H₈Rb₃Re (I4̄2m)
functional: r2SCAN
nearest-neighbour Re–H distance: 1.70 Å
nearest-neighbour Rb–H distance: 2.76 Å